{"formula": "HInPbSr", "sg": "P3m1", "xc": "r2SCAN meta-GGA", "net moment [μB/formula unit]": 0.00}
{"formula": "AuBiTi6", "sg": "Pm-3", "xc": "r2SCAN meta-GGA", "net moment [μB/formula unit]": 0.00}